| Compound | Symmetry | lab value | Theory | Mean electron effective mass [electron masses] |
|---|---|---|---|---|
| fcc Ar | Fm-3m | electron mass = 0.45 m_e (solid, from Wannier series of methyl iodide impurity, impurity absorption spectra) | LDA | 0.50 |
| CsSbS₂ | P2₁/c | - | r2SCAN+rVV10 | 0.64 |